DFT results

Calculations on V$_{4}$Ni$_{2}$Pd (space group Cmmm) with HISS+SOC yield a volume of the conventional unit cell (14 atoms) of 175.7 Å³.
With r²SCAN, we obtain for SrCr$_{3}$Ga$_{5}$ (space group P-3m1) a unit cell volume (18 atoms) of 331.4 Å³.
With r²SCAN, we obtain for Bi$_{2}$GeWO$_{8}$ (space group I-4) a unit cell volume of 310.6 Å³ and a number of atoms in the cell of 24.
With r²SCAN, we obtain for Hf$_{2}$SnSb$_{3}$ (space group P-4m2) a volume of the conventional unit cell of 142.8 Å³ and a number of atoms in the cell of 6.
With r²SCAN, we obtain for RaMo$_{3}$Sb$_{3}$ (space group P6$_{3}$/m) a conventional cell volume (Z = 2) of 387.1 Å³ and a volume per atom of 27.65 Å³.
With r2SCAN+rVV10, we obtain for MnIrGe (space group Pnma) a unit cell volume of 180.0 Å³ and a number of formula units Z of 4.
Calculations on CoO(OH) (space group Pna2$_{1}$) with r2SCAN+rVV10 yield a unit cell volume of 108.0 Å³ and a number of atoms in the cell of 16.
Calculations on Ag3Cu3Al2 (space group R-3m) with PBE yield a conventional cell volume (hexagonal axes) of 360.7 Å³ and a number of atoms in the cell of 24.
With r²SCAN, we obtain for Ba$_{2}$Co$_{4}$Ge$_{3}$As (space group Amm2) a volume of the unit cell of 405.6 Å³ and a number of atoms in the cell of 20.
Calculations on Sb$_{2}$GaP$_{2}$As (space group Imm2) with PBEsol yield a volume of the conventional unit cell (12 atoms) of 309.3 Å³.
Calculations on Ca$_{2}$SCl$_{2}$ (space group R-3m) with PET-OMat-S+D3(BJ) (machine-learned potential) yield a volume of the unit cell (hexagonal axes) of 379.1 Å³ and a number of formula units Z of 3.
With r2SCAN+D4, we obtain for Zr2CI2 (space group P-3m1) a unit cell volume (5 atoms) of 116.2 Å³.
Calculations on Mn$_{7}$ZnN$_{2}$ (space group P4/mmm) with optB86b-vdW yield a conventional cell volume of 105.7 Å³, a number of formula units Z of 1 and a volume per atom of 10.57 Å³.
Calculations on TbCd2Sn (space group P4/mmm) with r2SCAN+rVV10 yield a conventional cell volume (4 atoms) of 93.16 Å³ and a volume per atom of 23.29 Å³.
Calculations on AgSmS$_{2}$ (space group R-3m) with PBEsol yield a volume of the unit cell (hexagonal axes, Z = 3) of 246.3 Å³.
With PBEsol, we obtain for half-Heusler HfRhAs (space group F-43m) a unit cell volume (Z = 4) of 216.6 Å³ and a volume per atom of 18.05 Å³.
With r²SCAN, we obtain for BiNbSbSe$_{6}$ (space group P-1) a unit cell volume (Z = 2) of 493.2 Å³.
With r²SCAN, we obtain for wurtzite CuCl (space group P63mc) a unit cell volume (Z = 2) of 76.88 Å³.
With r2SCANh, we obtain for TaNSe (space group P2$_{1}$3) a cell volume V (12 atoms) of 181.7 Å³.
With r²SCAN, we obtain for Mg$_{4}$Cu$_{3}$ (space group I4/mmm) a unit cell volume (Z = 2) of 232.3 Å³ and a volume per atom of 16.59 Å³.
Calculations on Ta$_{3}$Ru$_{4}$Al (space group P4/mmm) with r²SCAN yield a conventional cell volume (8 atoms) of 121.5 Å³.
Calculations on orthorhombic CaCl$_{2}$ (space group Pnnm) with LDA yield a unit-cell volume (6 atoms) of 154.7 Å³ and a volume per atom of 25.79 Å³.
Calculations on W$_{2}$AlN$_{3}$ (space group Immm) with PBEsol yield a cell volume of 113.1 Å³ and a number of atoms in the cell of 12.
With PBEsol, we obtain for Ga$_{3}$P$_{2}$As (space group I-4m2) a unit cell volume (Z = 2) of 250.9 Å³.
Calculations on NaLiCO$_{3}$ (space group C2/m) with r²SCAN yield a conventional cell volume (24 atoms) of 255.0 Å³.
With r2SCAN+rVV10, we obtain for Nb$_{2}$SeS$_{2}$ (space group P6$_{3}$22) a unit cell volume of 1148 Å³ and a number of formula units Z of 12.
With r2SCAN+U, we obtain for Cs3NiO2(O2)2 (space group C2/c) a unit cell volume of 937.6 Å³, a number of formula units Z of 4 and a volume per atom of 23.44 Å³.
Calculations on LaFeCuAl$_{5}$ (space group Imm2) with PBEsol yield a conventional cell volume (16 atoms) of 272.9 Å³ and a volume per atom of 17.06 Å³.
With MACE-MPA-0 (machine-learned potential), we obtain for fcc Pm a unit cell volume (4 atoms) of 138.3 Å³.
Calculations on epsilon-In$_{2}$S$_{3}$ with PBE yield a unit cell volume (hexagonal axes) of 687.4 Å³, a number of formula units Z of 6 and a volume per atom of 22.91 Å³.
With r2SCAN+rVV10, we obtain for wurtz-stannite Ag$_{2}$CdSiS$_{4}$ a volume of the conventional unit cell (Z = 2) of 350.1 Å³.
With r2SCAN+rVV10, we obtain for delta-WN (space group P-6m2) a cell volume of 20.25 Å³ and a number of formula units Z of 1.